First-principles data

Mg2NbAg3 (P4/mmm) (on the lattice of Mg2NbPd3) was studied in DFT (PBEsol), where its phonon contribution to the basal-plane electrical resistivity at room temperature equals 6.457 μΩ·cm, its phonon-limited resistivity along the c axis at room temperature equals 18.85 μΩ·cm and its average distance an electron travels between collisions at room temperature equals 14.93 nm.